DFT results

When C₅H₅FBrN (#11) (under an applied pressure of 6 GPa) is calculated with HSE06+BSE, the binding energy of the lowest direct exciton is 0.613 eV and the refractive index at 589 nm with excitons is 2.207.
We ran HSE06+BSE on barium thioaluminate (#97) and found that its binding energy of the lowest direct exciton is 0.458 eV, its energy of the lowest bright exciton is 4.526 eV and its refractive index at 589 nm with excitons is 2.216.
We ran HSE06+BSE on Ca3MgO8 (R-3) and found that its binding energy of the lowest direct exciton is 2.504 eV, its energy of the lowest bright exciton is 4.838 eV and its refractive index at 589 nm with excitons is 1.804.
In experiments on Xe (fcc, Fm-3m), the exciton binding energy is 1.02 eV (Wannier series Rydberg, fitted for n >= 2). In experiments on Xe (solid, Fm-3m), the refractive index is 1.443 (at 546.1 nm, solid at the triple point). We ran HSE06+BSE on xenon (#194) and found that its binding energy of the lowest direct exciton is 1.541 eV, its energy of the lowest bright exciton is 5.842 eV and its refractive index at 589 nm with excitons is 1.594.
In the lab, unstrained BN (hexagonal, P63/mmc) shows an exciton binding energy of 150 meV (approximate). In the lab, unstrained BN (zinc blende, F-43m) shows a refractive index of 2.1 (300 K, infrared). We ran HSE06+BSE on rhombohedral boron nitride (under uniaxial strain of -1% in the [112̄0] direction) and found that its binding energy of the lowest direct exciton is 0.827 eV, its energy of the lowest bright exciton is 5.190 eV and its refractive index at 589 nm with excitons is 2.204.
Experiment gives unstrained LiNbO3 (R3c) a refractive index of 2.31. When trigonal lithium niobate (under biaxial strain of -0.5% in the (0001) plane) is calculated with HSE06+BSE, the binding energy of the lowest direct exciton is 0.695 eV, the energy of the lowest bright exciton is 4.591 eV and the refractive index at 589 nm with excitons is 2.365.
We ran HSE06+BSE on strontium peroxide (#15) and found that its binding energy of the lowest direct exciton is 2.490 eV, its energy of the lowest bright exciton is 4.666 eV and its refractive index at 589 nm with excitons is 1.836.
When cubic double perovskite strontium aluminum tantalate (under uniaxial strain of -2% in the [110] direction) is calculated with HSE06+BSE, the binding energy of the lowest direct exciton is 0.621 eV, the reflectance at 589 nm is 13.85 % and the refractive index at 589 nm is 2.186.
When KGeF₃ (#11) is calculated with HSE06+BSE, the binding energy of the lowest direct exciton is 1.800 eV, the energy of the lowest bright exciton is 3.389 eV and the refractive index at 589 nm with excitons is 1.791.
When H₂HgNBr (#51) is calculated with HSE06+BSE, the binding energy of the lowest direct exciton is 0.462 eV and the refractive index at 589 nm with excitons is 2.167.
We ran G0W0+BSE on SrH₂SnO₂BrCl (#8) and found that its binding energy of the lowest direct exciton is 0.522 eV, its energy of the lowest bright exciton is 3.794 eV and its refractive index at 589 nm with excitons is 2.110.
When AgInC4N4 (P-43m) (at 3 GPa) is calculated with HSE06+BSE, the binding energy of the lowest direct exciton is 1.936 eV, the energy of the lowest bright exciton is 3.890 eV and the refractive index at 589 nm with excitons is 1.703.